Simulation summary

Task: estimate the r²SCAN+U result for BaCr₂RuO₆ in P2/m.
Answer: total magnetic moment per atom 0.10 μB/atom

Q: What does optB88-vdW give for Pb₃Zn₂STe₄ in Cm?
A: The ΔE_f is -0.38 eV atom⁻¹.

Task: estimate the r2SCAN meta-GGA result for Sc₂BiN in P4/nmm.
Answer: Re ε_r at 633 nm wavelength 10 and imaginary permittivity ε″ at 633 nm 12

Q: What does r²SCAN+rVV10 give for Tb₇RhBr₁₂ in R3̄?
A: The B_0 is 18 GPa.

Task: estimate the r2SCAN meta-GGA result for α-BaZn2As2 in Pnma.
Answer: temperature coefficient of the conduction band edge at 300 K (fixed lattice) -0.10 meV/K, zero-point shift ΔE_CBM excluding lattice expansion -20 meV and CB edge energy shift ΔE_c at 300 K excluding lattice expansion -43 meV

Q: What does r²SCAN+rVV10 with HSE06 band edges give for nitrogen at the sulfur position in Ba₂HfSe₂S₂ in I4/mmm (remark: further charges may be stable)?
A: The trap level E_t − E_v (0/-) is 0.61 eV and the trap depth E_c − E_t (0/-) is 0.80 eV.

Task: estimate the r²SCAN + spin-orbit coupling result for hole carriers in MgSiO₃ ilmenite.
Answer: S (300 K, doping 1e+18 cm⁻³) 798 μV/K, S (300 K, doping 1e+19 cm⁻³) 600 μV/K, S (300 K, doping 1e+20 cm⁻³) 402 μV/K and S (300 K, doping 1e+21 cm⁻³) 212 μV/K

Task: estimate the HSE06 hybrid DFT result for MnF₅ in Pnma.
Answer: computed electronic band gap 2.16 eV

Q: What does r2SCAN meta-GGA give for Ba₂TaOS₃ in Immm?
A: The optical reflectivity R at 450 nm is 24 %, the optical reflectivity R at 550 nm is 20 %, the optical reflectivity R at 633 nm is 15 % and the optical reflectivity R at 650 nm is 15 %.

Task: estimate the r2SCAN meta-GGA result for Ca in dilute solid solution in CoRu in Pmma (remark: it replaces Ru).
Answer: solution energy E_sol at solute saturation 1.92 eV and change in volume on solute incorporation 9.1 Å³ per solute atom

Task: estimate the r²SCAN + spin-orbit coupling result for electron transport in alpha-CdP₂.
Answer: maximum PF/τ at 300 K 10 ×10¹⁰ W/(m K² s), maximum PF/τ at 600 K 27 ×10¹⁰ W/(m K² s) and maximum PF/τ at 900 K 42 ×10¹⁰ W/(m K² s)

Task: estimate the r²SCAN+rVV10 result for ZnH2SBr2 in Cmc21.
Answer: distance to the convex hull 80 meV/atom, energy of cohesion 2.58 eV atom⁻¹ and volumetric mass density 3.20 g/cc